At the HSE06 level, CuCoTiSe4 (Imma) shows a unit cell volume of 545.4 Å³ and a number of formula units Z of 4.
According to r2SCAN, Li6Sb2As (P-62m) has a unit cell volume of 164.6 Å³ and a number of formula units Z of 1.
At the BEEF-vdW level, CrB-type scandium monosilicide shows a unit cell volume (8 atoms) of 143.9 Å³.
At the HSE06 level, CsRu2P2 (I4/mmm) shows a unit cell volume of 228.1 Å³, a number of atoms in the cell of 10 and a volume per atom of 22.81 Å³.
At the PBEsol level, Mo3PbO8 (Immm) (remark: doubtful) shows a unit cell volume (Z = 2) of 295.6 Å³ and a volume per atom of 12.32 Å³.
According to PBEsol, Nb4InC2P (P-6m2) has a unit cell volume of 115.5 Å³ and a number of atoms in the cell of 8.
According to MS2, Pb3SeTe2 (P-3m1) has a unit cell volume of 190.2 Å³ and a number of formula units Z of 1.
At the r²SCAN+rVV10 level, RuWO6 (P2) shows a unit cell volume (Z = 8) of 763.5 Å³ and a volume per atom of 11.93 Å³.
At the rMS-RPBEl level, La2PtZn (Amm2) shows a unit cell volume of 210.1 Å³ and a number of atoms in the cell of 8.
At the HSE06+D3 level, Bi2AlS4Cl (C2/m) shows a unit cell volume of 334.6 Å³, a number of formula units Z of 2 and a volume per atom of 20.91 Å³.
According to vdW-DF-cx, hafnium indium carbide MAX phase has a unit cell volume (Z = 2) of 138.4 Å³.
At the r2SCAN level, YSc2Sn (P4/mmm) shows a unit cell volume of 100.2 Å³ and a number of atoms in the cell of 4.
At the PBE level, FeCoPtNi (P4/mmm) shows a unit cell volume (Z = 2) of 99.67 Å³.
According to HSE06, Co2AlGa2 (P-3m1) has a unit cell volume of 65.99 Å³ and a number of formula units Z of 1.
According to r²SCAN+rVV10, CaTeS2Br (P2_1/m) has a unit cell volume (Z = 2) of 346.9 Å³ and a volume per atom of 34.69 Å³.
According to r²SCAN+rVV10, RhNiCuAl3 (Amm2) has a unit cell volume of 155.5 Å³ and a number of formula units Z of 2.
At the PBEsol level, LuSc2Ga2N5 (R-3m) shows a unit cell volume (hexagonal axes) of 326.2 Å³, a number of atoms in the cell of 30 and a volume per atom of 10.87 Å³.
At the r2SCAN level, Rb2TlInO4 (I-4) shows a unit cell volume of 314.1 Å³ and a number of formula units Z of 2.
According to LDA, YPt5Te (P4/mmm) has a unit cell volume of 124.3 Å³ and a number of atoms in the cell of 7.
According to HSE06, Hf7Co6 (R-3m) has a unit cell volume (hexagonal axes, 39 atoms) of 624.4 Å³.
According to HSE06, Ba2Ni3S5 (Cmmm) has a unit cell volume (Z = 2) of 476.0 Å³.
At the r²SCAN+rVV10 level, K3NaTh2Se6 (C2/m) shows a unit cell volume of 736.3 Å³ and a number of atoms in the cell of 24.
According to r²SCAN+U, CaCuO2 (C2) has a unit cell volume of 324.7 Å³, a number of formula units Z of 6 and a volume per atom of 13.53 Å³.
According to r²SCAN+U, VSbOF5 (I4mm) has a unit cell volume (Z = 2) of 353.8 Å³ and a volume per atom of 22.11 Å³.
According to PBE, Ge2N2O (Cmc2_1) has a unit cell volume of 285.7 Å³ and a number of formula units Z of 4.
According to r²SCAN+SOC, LaYSbTe (R3m) has a unit cell volume (hexagonal axes) of 386.0 Å³ and a number of atoms in the cell of 12.
At the r2SCAN level, GdMgBO4 (Pnma) shows a unit cell volume of 303.0 Å³ and a number of atoms in the cell of 28.
At the PBE level, CrB-type calcium monosilicide shows a unit cell volume of 190.0 Å³ and a number of formula units Z of 4.
At the r2SCAN level, HgP2 (I4_122) shows a unit cell volume (12 atoms) of 271.6 Å³.
According to SevenNet-l3i5 (machine-learned potential), Fe2Pd3Ni3 (Pmmm) has a unit cell volume (Z = 1) of 103.9 Å³.
At the r²SCAN+rVV10 level, BaCoF4 (Cmc2_1) shows a unit cell volume of 347.8 Å³ and a number of atoms in the cell of 24.
At the r²SCAN+rVV10 level, Sr4MoO6 (R-3c) shows a unit cell volume (hexagonal axes, 66 atoms) of 985.4 Å³.